Computed values

Calculations on cubic PtRuAl2 (Fm-3m) with GGA-PBEsol yield a lowest optical-branch frequency at the BZ center (negative for an imaginary mode) of 176.3 cm^-1, an average linear CTE at room temperature of 8.794 10⁻⁶/K, a heat-capacity-weighted average of the mode Grüneisen parameters at room temperature of 2.092, a constant-pressure heat capacity at room temperature of 91.48 J/(mol K) and an absolute entropy at 298.15 K of 107.76 J/(mol K).

Calculations on ScTiPbN (P-3m1) (P-3m1 order with 0% unlike pairs) with PBEsol+DMFT yield a γ of 5.824 mJ/(mol K²).

Calculations on rhombohedral SrZn(SO4)2 (R-3) with r2SCAN meta-GGA yield a constant-volume heat capacity at 50 K of 42 J/(mol K), a constant-volume heat capacity at 100 K of 100 J/(mol K), a constant-volume heat capacity at 200 K of 160 J/(mol K), a constant-volume heat capacity at 298 K of 198 J/(mol K), a constant-volume heat capacity at 600 K of 258 J/(mol K) and a constant-volume heat capacity at 1000 K of 282 J/(mol K).

With PBEsol+DMFT, we obtain for ZrVRu2 (P4/mmm) a γ of 15.036 mJ/(mol K²).

Calculations on cubic Pu3Br3Cl4 (I-43d) with r²SCAN+rVV10 yield a formation energy relative to the convex hull of 0.0 meV atom⁻¹, an atomization energy per atom of 4.33 eV per atom, a total DOS at the Fermi energy of 1.19 per eV per atom, a γ_band of 28.0 mJ/(mol K²), a ρ of 6.79 g/cc and a ΔHf (incl. SOC) of -2.171 eV per atom.

Calculations on WTaSiP glass (atomic ratio W:Ta:Si:P = 52:26:15:7) with r2SCAN meta-GGA (remark: a learned potential made the glass) yield a D(EF) of 0.53 per eV per atom and a Sommerfeld constant from the bare density of states of 1.6 ×10⁻⁴ k_B/K per atom.

Calculations on CoFeNb glass (atomic ratio Co:Fe:Nb = 60:29:11) with r2SCAN meta-GGA (remark: a learned potential made the glass; some cells are partly ordered) yield a S_vib(300 K) of 3.60 k_B per atom and a zero-point vibrational energy of 35.8 meV atom⁻¹.

Calculations on rhombohedral CePaN2 (R-3m) with r2SCAN meta-GGA yield a formation energy relative to the convex hull of 0.0 meV atom⁻¹, an atomization energy per atom of 6.77 eV per atom, a total DOS at the Fermi energy of 0.57 per eV per atom, a γ_band of 5.40 mJ/(mol K²), a ρ of 10.49 g/cc and a ΔHf (incl. SOC) of -1.806 eV per atom.

Calculations on rhombohedral Ca2RuCuO6 (R3) with PBEsol+DMFT yield a γ of 54.63 mJ/(mol K²).

Calculations on a (010)-oriented slab of Nb3Pd (around 9 Å thick, {110} surface in the parent cubic setting, substitutional Zr on the outermost Nb sites) with PBEsol+DMFT yield a γ of 11.336 mJ/(mol K²).

Calculations on D022-TiGa3 (I4/mmm) with r2SCAN meta-GGA yield an electron–phonon mass-enhancement parameter λ of 0.23, a share of the total EPC constant due to the three lowest-frequency phonon branches of 30 %, a superconducting Tc of 0.00 K, an anisotropic superconducting transition temperature of 0.00 K, a phonon-enhanced Sommerfeld coefficient of 3.7 mJ/(K² mol of formula units) and a D(EF) including both spins of 0.32 per eV per atom. As measured, TiGa3 (I4/mmm) has a Sommerfeld coefficient of 3.6 mJ/(mol K²) (tetragonal).

With r2SCAN meta-GGA, we obtain for monoclinic Ca2MgNi2 (C2/c) a formation energy relative to the convex hull of 37 meV atom⁻¹, an atomization energy per atom of 3.12 eV per atom, a total DOS at the Fermi energy of 0.45 per eV per atom, a γ_band of 5.35 mJ/(mol K²) and a ρ of 3.49 g/cc.

With r2SCAN meta-GGA, we obtain for tetragonal SrVRh2 (P4/mmm) a formation energy relative to the convex hull of 149 meV atom⁻¹, an atomization energy per atom of 4.54 eV per atom, a total DOS at the Fermi energy of 0.51 per eV per atom, a γ_band of 4.80 mJ/(mol K²) and a ρ of 8.06 g/cc.

With r2SCAN meta-GGA, we obtain for cubic Na4Al3Ge3O12Br (P-43n) a constant-volume heat capacity at 50 K of 83 J/(mol K), a constant-volume heat capacity at 100 K of 198 J/(mol K), a constant-volume heat capacity at 200 K of 340 J/(mol K), a constant-volume heat capacity at 298 K of 419 J/(mol K), a constant-volume heat capacity at 600 K of 520 J/(mol K) and a constant-volume heat capacity at 1000 K of 552 J/(mol K).

With r2SCAN meta-GGA, we obtain for La2MgPd4Ge3 (P-4m2) a formation energy relative to the convex hull of 33 meV atom⁻¹, an atomization energy per atom of 4.63 eV per atom, a total DOS at the Fermi energy of 0.45 per eV per atom, a γ_band of 10.6 mJ/(mol K²) and a ρ of 7.95 g/cc.

With r2SCAN meta-GGA, we obtain for tetragonal Sc3RhIr2 (P4/mmm) a formation energy relative to the convex hull of 7 meV atom⁻¹, an atomization energy per atom of 6.40 eV per atom, a total DOS at the Fermi energy of 0.22 per eV per atom, a γ_band of 3.18 mJ/(mol K²), a ρ of 10.4 g/cc and a ΔHf (incl. SOC) of -1.094 eV per atom.

Calculations on hexagonal Fe (iron) (P6/mmm) with PBEsol+DMFT yield a γ of 7.443 mJ/(mol K²). In the lab, Fe (α, Im-3m) shows a Sommerfeld coefficient of 5.02 mJ/(mol K²) (low temperature).

Calculations on orthorhombic Cs2Ni2RhS4 (Fmmm) with r²SCAN+rVV10 yield a formation energy relative to the convex hull of 28 meV atom⁻¹, an atomization energy per atom of 4.14 eV per atom, a total DOS at the Fermi energy of 0.23 per eV per atom, a γ_band of 4.86 mJ/(mol K²) and a ρ of 4.72 g/cc.

With r2SCAN meta-GGA, we obtain for monoclinic Na3AgU2S6 (C2/m) a formation energy relative to the convex hull of 7 meV atom⁻¹, an atomization energy per atom of 4.42 eV per atom, a total DOS at the Fermi energy of 0.15 per eV per atom, a γ_band of 4.2 mJ/(mol K²), a ρ of 5.16 g/cc and a ΔHf (incl. SOC) of -1.536 eV per atom.

Calculations on monoclinic Ca8Mg2Ag (C2/m) with r2SCAN meta-GGA yield a formation energy relative to the convex hull of 50 meV atom⁻¹, an atomization energy per atom of 2.14 eV per atom, a total DOS at the Fermi energy of 1.12 per eV per atom, a γ_band of 28.9 mJ/(mol K²) and a ρ of 2.03 g/cc.

Calculations on PtPdCo2Ni2 (Imm2) with PBEsol+DMFT yield a γ of 148.50 mJ/(mol K²).

With harmonic phonons (r²SCAN, with PBEsol+U's Born charges), we obtain for tetragonal Sr2MnTiO6 (P4/mmm) a band-edge frequency ratio f_upper/f_lower of the first phononic bandgap calculated with r2SCAN (1 if no gap exists) of 1.28, a ZPVE (r²SCAN) of 61.7 meV atom⁻¹, a r2SCAN phonon entropy Sph(298 K) of 202 J/(mol K) and a CV(298 K) from r2SCAN harmonic phonons of 198 J/(mol K).

With PBEsol+DMFT, we obtain for a sheet of NiTa2Se6 (C2/m) (1 layer) a γ of 4.383 mJ/(mol K²).

Calculations on tetragonal ZrTa4Mo5 (P4/mmm) with r2SCAN meta-GGA yield a formation energy relative to the convex hull of 52 meV atom⁻¹, an atomization energy per atom of 6.69 eV per atom, a total DOS at the Fermi energy of 0.84 per eV per atom, a γ_band of 19.9 mJ/(mol K²), a ρ of 12.65 g/cc and a ΔHf (incl. SOC) of -0.134 eV per atom.